First-principles data

compound & space group & theory & result \\
\hline
Ca$_{2}$MgCu$_{2}$ & Immm, No. 71 & DFT-r2SCAN & unscreened intraband plasma energy 5.40 eV; minimum unscreened plasma energy over polarizations 4.74 eV; energy of the lowest plasmon mode 10.01 eV; plasmonic figure of merit −ε′/ε″ at 633 nm 1.6; fraction of incident sunlight absorbed by an opaque specimen 24 %; visible light transmittance of a 10 nm film 47 % \\
CaIr$_{4}$As$_{12}$ & Im$\bar{3}$, No. 204 & DFT-r2SCAN & unscreened intraband plasma energy 1.80 eV; energy of the lowest plasmon mode 19.74 eV; fraction of incident sunlight absorbed by an opaque specimen 58 %; visible light transmittance of a 10 nm film 24 %; average interband dielectric loss factor ε″ over the 800–2500 nm band 10 \\
TaPt3 & P63/mmc & DFT-r2SCAN & unscreened intraband plasma energy 3.49 eV; minimum unscreened plasma energy over polarizations 3.38 eV; energy of the lowest plasmon mode 14.01 eV; fraction of incident sunlight absorbed by an opaque specimen 45 %; visible light transmittance of a 10 nm film 18 %; bandwidth of hyperbolic dispersion 0.00 eV \\
Y$_{2}$Rh$_{5}$AgB$_{2}$ & P4/mbm, No. 127 & DFT-r2SCAN & unscreened intraband plasma energy 4.12 eV; minimum unscreened plasma energy over polarizations 2.93 eV; energy of the lowest plasmon mode 12.61 eV; plasmonic figure of merit −ε′/ε″ at 633 nm 0.21; fraction of incident sunlight absorbed by an opaque specimen 43 %; visible light transmittance of a 10 nm film 26 % \\